formula, space group, system, theory, "mean relative phonon linewidth at 300 K (BTE, r2SCAN+U, one element's mass changed) [%]", "four-phonon scattering fraction for heat-carrying phonons at 300 K (BTE, r2SCAN+U, one element's mass changed) [%]", "mean free path above which phonons carry half of the heat at 300 K (Boltzmann transport equation, r²SCAN+U, altered mass for one element) [nm]"
MgMo₂O₄, "Fd-3m, cubic", "temperature: 300, mass of: Mo, mass: 27.0", "Boltzmann equation in r2SCAN+U, with Mo's mass set to 27", 0.45, 12.0, 84.0